Computed values

Within GGA-PBEsol, CaZnGa2Al (F222) is found to have a unit-cell volume of 375.0 Å³, a number of formula units Z of 4 and a volume per atom of 18.75 Å³. Within PBE+D3, K₄HgAs₂ (R-3m) is found to have a unit-cell volume (hexagonal axes) of 809.2 Å³ and a number of formula units Z of 3. BaAg2CdSb2 (R-3m) was studied in r²SCAN+rVV10, where its unit-cell volume (hexagonal axes, 36 atoms) equals 992.9 Å³. GaAl₂SbAs₂ (I-4m2) was studied in r²SCAN, where its unit-cell volume (Z = 2) equals 299.6 Å³ and its volume per atom equals 24.97 Å³. Within GGA-PBE, Pa₂U (P6₃/mmc) is found to have a unit-cell volume (6 atoms) of 139.5 Å³ and a volume per atom of 23.25 Å³. Within r²SCAN+rVV10, K2ZnMo2O8 (P-4) is found to have a unit-cell volume of 228.9 Å³ and a number of formula units Z of 1. Within SevenNet-0 (machine-learned potential), Ge₃Si₁₁ (Imm2) is found to have a unit-cell volume (Z = 2) of 588.7 Å³. Within optB88-vdW, Cd₃SnO (Pm-3m) is found to have a unit-cell volume (Z = 1) of 104.5 Å³ and a volume per atom of 20.89 Å³. Within GGA-PBEsol, Cu2CaSnSe3S (Cm) is found to have a unit-cell volume (16 atoms) of 387.3 Å³. Rb₄Au₇Sn₂ (R-3m) was studied in r²SCAN, where its unit-cell volume (hexagonal axes) equals 1187 Å³, its number of formula units Z equals 3 and its volume per atom equals 30.43 Å³. Within GGA-PBEsol, ScIrCoGe (F-43m) is found to have a unit-cell volume of 223.5 Å³, a number of atoms in the cell of 16 and a volume per atom of 13.97 Å³. Within r²SCAN, GdBe₄B (P6/mmm) is found to have a unit-cell volume (12 atoms) of 133.4 Å³.